DFT results

Sc4BiPSe2 (P2/m) was studied in r2SCAN meta-GGA (remark: metallic, and in good metals electrons carry most of the heat), where its bulk over shear modulus equals 1.58, its longitudinal sound speed equals 5.21 km/s, its transverse sound speed equals 3.05 km/s, its mean sound speed equals 3.38 km/s, its Debye temperature equals 361 K and its minimum lattice thermal conductivity equals 0.81 W/(m K).
Mg₂Rh₃Ga (Cmmm) was studied in r2SCAN meta-GGA (remark: metallic, and in good metals electrons carry most of the heat), where its bulk over shear modulus equals 1.85, its longitudinal sound speed equals 5.60 km/s, its transverse sound speed equals 3.14 km/s, its mean sound speed equals 3.49 km/s, its Debye temperature equals 429 K and its minimum lattice thermal conductivity equals 1.1 W/(m K).
Within r2SCAN+rVV10, Ba₄Fe₂S₄I₅ (I4/m) is found to have a bulk over shear modulus of 1.84, a longitudinal sound speed of 3.33 km/s, a transverse sound speed of 1.87 km/s, a mean sound speed of 2.08 km/s, a Debye temperature of 194 K and a minimum lattice thermal conductivity of 0.39 W/(m K).
Na₃In(PO₄)₂ (C2/m) was studied in r2SCAN meta-GGA, where its bulk over shear modulus equals 1.82, its longitudinal sound speed equals 6.13 km/s, its transverse sound speed equals 3.46 km/s, its mean sound speed equals 3.84 km/s, its Debye temperature equals 502 K and its minimum lattice thermal conductivity equals 1.4 W/(m K).
Cu2CdSnTe2S2 (Fmm2) was studied in r2SCAN+rVV10, where its bulk over shear modulus equals 2.87, its longitudinal sound speed equals 3.98 km/s, its transverse sound speed equals 1.94 km/s, its mean sound speed equals 2.18 km/s, its Debye temperature equals 222 K and its minimum lattice thermal conductivity equals 0.51 W/(m K).
La₃Mg₇Al₄ (C2/m) was studied in r2SCAN meta-GGA (remark: metallic, and in good metals electrons carry most of the heat), where its bulk over shear modulus equals 1.59, its longitudinal sound speed equals 5.18 km/s, its transverse sound speed equals 3.03 km/s, its mean sound speed equals 3.36 km/s, its Debye temperature equals 343 K and its minimum lattice thermal conductivity equals 0.73 W/(m K).
BaAu₂F₈ (I4̄) was studied in r2SCAN meta-GGA, where its bulk over shear modulus equals 2.90, its longitudinal sound speed equals 2.33 km/s, its transverse sound speed equals 1.13 km/s, its mean sound speed equals 1.27 km/s, its Debye temperature equals 149 K and its minimum lattice thermal conductivity equals 0.40 W/(m K).
RuSbAs (Pmn2₁) was studied in r2SCAN meta-GGA, where its bulk over shear modulus equals 1.42, its longitudinal sound speed equals 5.65 km/s, its transverse sound speed equals 3.41 km/s, its mean sound speed equals 3.77 km/s, its Debye temperature equals 419 K and its minimum lattice thermal conductivity equals 0.97 W/(m K).
Within r2SCAN meta-GGA, FeGa (R3̄m) (remark: metallic, and in good metals electrons carry most of the heat) is found to have a bulk over shear modulus of 2.45, a longitudinal sound speed of 5.04 km/s, a transverse sound speed of 2.59 km/s, a mean sound speed of 2.90 km/s, a Debye temperature of 364 K and a minimum lattice thermal conductivity of 1.0 W/(m K).
Within r2SCAN+U, barium nickel vanadate (R3̄) is found to have a bulk over shear modulus of 1.68, a longitudinal sound speed of 5.29 km/s, a transverse sound speed of 3.04 km/s, a mean sound speed of 3.38 km/s, a Debye temperature of 432 K and a minimum lattice thermal conductivity of 1.2 W/(m K).
C₆H₈N₁₀ (P2₁/c) was studied in r2SCAN+rVV10, where its bulk over shear modulus equals 1.66, its longitudinal sound speed equals 4.54 km/s, its transverse sound speed equals 2.63 km/s, its mean sound speed equals 2.91 km/s, its Debye temperature equals 411 K and its minimum lattice thermal conductivity equals 1.2 W/(m K).
NaSiBO4 (P63) was studied in r2SCAN meta-GGA, where its bulk over shear modulus equals 1.24, its longitudinal sound speed equals 8.12 km/s, its transverse sound speed equals 5.06 km/s, its mean sound speed equals 5.57 km/s, its Debye temperature equals 764 K and its minimum lattice thermal conductivity equals 2.2 W/(m K).
Within r2SCAN meta-GGA, Ca2HfRh4As3 (P-4m2) (remark: metallic, and in good metals electrons carry most of the heat) is found to have a bulk over shear modulus of 2.62, a longitudinal sound speed of 4.95 km/s, a transverse sound speed of 2.49 km/s, a mean sound speed of 2.79 km/s, a Debye temperature of 316 K and a minimum lattice thermal conductivity of 0.80 W/(m K).
Mg₂Au₆Ga (P4₂/mnm) was studied in r2SCAN meta-GGA (remark: metallic, and in good metals electrons carry most of the heat), where its bulk over shear modulus equals 5.65, its longitudinal sound speed equals 3.24 km/s, its transverse sound speed equals 1.23 km/s, its mean sound speed equals 1.39 km/s, its Debye temperature equals 161 K and its minimum lattice thermal conductivity equals 0.48 W/(m K).
Within r2SCAN+rVV10, La₄PTe₃ (Cmmm) (remark: metallic, and in good metals electrons carry most of the heat) is found to have a bulk over shear modulus of 1.91, a longitudinal sound speed of 4.13 km/s, a transverse sound speed of 2.30 km/s, a mean sound speed of 2.56 km/s, a Debye temperature of 239 K and a minimum lattice thermal conductivity of 0.48 W/(m K).
Hf₃ZrCo₄ (R3̄m) was studied in r2SCAN meta-GGA (remark: metallic, and in good metals electrons carry most of the heat), where its bulk over shear modulus equals 1.82, its longitudinal sound speed equals 4.78 km/s, its transverse sound speed equals 2.69 km/s, its mean sound speed equals 2.99 km/s, its Debye temperature equals 353 K and its minimum lattice thermal conductivity equals 0.89 W/(m K).
ZnAl2TeSe3 (P1) was studied in r2SCAN+rVV10, where its bulk over shear modulus equals 1.70, its longitudinal sound speed equals 4.19 km/s, its transverse sound speed equals 2.41 km/s, its mean sound speed equals 2.67 km/s, its Debye temperature equals 270 K and its minimum lattice thermal conductivity equals 0.58 W/(m K).
VWAs₄ (Cm) was studied in r2SCAN meta-GGA (remark: metallic, and in good metals electrons carry most of the heat), where its bulk over shear modulus equals 1.42, its longitudinal sound speed equals 5.49 km/s, its transverse sound speed equals 3.31 km/s, its mean sound speed equals 3.66 km/s, its Debye temperature equals 427 K and its minimum lattice thermal conductivity equals 1.0 W/(m K).
NH4Y(SO4)2·H2O (P21/c) was studied in r2SCAN meta-GGA, where its bulk over shear modulus equals 2.26, its longitudinal sound speed equals 4.99 km/s, its transverse sound speed equals 2.63 km/s, its mean sound speed equals 2.94 km/s, its Debye temperature equals 406 K and its minimum lattice thermal conductivity equals 1.2 W/(m K).
Within r2SCAN+rVV10, Sr₂LaInSe₄ (P2/m) is found to have a bulk over shear modulus of 1.87, a longitudinal sound speed of 3.92 km/s, a transverse sound speed of 2.19 km/s, a mean sound speed of 2.43 km/s, a Debye temperature of 232 K and a minimum lattice thermal conductivity of 0.47 W/(m K).
Sc₅CBi₂Sb (P4/mmm) was studied in r2SCAN meta-GGA (remark: metallic, and in good metals electrons carry most of the heat), where its bulk over shear modulus equals 1.76, its longitudinal sound speed equals 4.60 km/s, its transverse sound speed equals 2.62 km/s, its mean sound speed equals 2.91 km/s, its Debye temperature equals 306 K and its minimum lattice thermal conductivity equals 0.68 W/(m K).
La3Pd2Zn9 (Immm) was studied in r2SCAN meta-GGA (remark: metallic, and in good metals electrons carry most of the heat), where its bulk over shear modulus equals 2.43, its longitudinal sound speed equals 4.02 km/s, its transverse sound speed equals 2.07 km/s, its mean sound speed equals 2.32 km/s, its Debye temperature equals 259 K and its minimum lattice thermal conductivity equals 0.64 W/(m K).
Within r2SCAN meta-GGA, rubidium dimolybdate (Ama2) is found to have a bulk over shear modulus of 2.05, a longitudinal sound speed of 3.40 km/s, a transverse sound speed of 1.85 km/s, a mean sound speed of 2.06 km/s, a Debye temperature of 235 K and a minimum lattice thermal conductivity of 0.58 W/(m K).
Within r2SCAN meta-GGA, TaRh₂ (Pnma) (remark: metallic, and in good metals electrons carry most of the heat) is found to have a bulk over shear modulus of 3.68, a longitudinal sound speed of 4.95 km/s, a transverse sound speed of 2.21 km/s, a mean sound speed of 2.50 km/s, a Debye temperature of 301 K and a minimum lattice thermal conductivity of 0.85 W/(m K).